{"formula": "SrBrI", "sg": "C2/m", "xc": "rVV10", "unit-cell volume [Å³]": 491.1, "number of atoms in the cell": 12, "volume per atom [Å³]": 40.93}